DFT results

1. V2OF7 (Cm): r2SCAN+U+rVV10 and HSE06 largest thickness-shear coupling k² 17.1 %, largest thin-film piezoelectric coefficient e<sub>31</sub>,f 0.18 C/m2, max. energy harvesting FoM 0.85 GPa
2. La-Bi compound LaBi<sub>2</sub> (Cmcm): r2SCAN+rVV10 NN Bi–Bi separation 3.28 angstrom, minimum La–Bi interatomic distance 3.34 angstrom